ZrTi$_5$AlSb$_2$ (Amm2) by r2SCAN+SOC (remark: doubtful: it includes the strain energy of another functional's geometry) => formation energy -0.45 eV/atom
Hf$_5$MoFe$_4$ (P4/mmm) by r2SCAN => field gradient Vzz (Mo) 2.22 ×10²¹ V/m², field gradient's asymmetry (Mo) 0.00, quadrupole coupling size (Mo) 1.18 MHz, highest NQR line (Mo) 0.354 MHz
KU$_2$O$_6$ (F$\bar{4}$3m) by HSE06 => sizes of the largest moments within atomic spheres (U) 0.89 μB
ordered Sn$_{0.5}$Ge$_{0.5}$O$_2$ (P2$_1$/c) by HSEsol => computed band gap 2.87 eV
Hf$_3$Se$_2$ (I4/mmm) by r2SCAN+rVV10 => barrier to sliding 10.02 meV/Å², barrier to sliding, at the harder gap if there are two 10.02 meV/Å²
full-Heusler Pd$_2$HfIn(110), outermost layer Pd$_2$HfIn, subsurface Pd$_2$HfIn by r2SCAN => outer atoms move out from slab middle (Pd) -0.12 Å, outer atoms move out from slab middle (Hf) -0.07 Å, outer atoms move out from slab middle (In) 0.14 Å
TiRhGa$_3$ (Pm$\bar{3}$m) by r2SCAN => states at the Fermi level per eV per atom of its element (Ti 3d) 1.54, states at the Fermi level per eV per atom of its element (Rh 4d) 0.45, states at the Fermi level per eV per atom of its element (Ga 4s) 0.053, states at the Fermi level per eV per atom of its element (Ga 4p) 0.18
Ti2Ta5 (I4/mmm), (100) surface, 8.2 Å film by PBEsol => work function 3.74 eV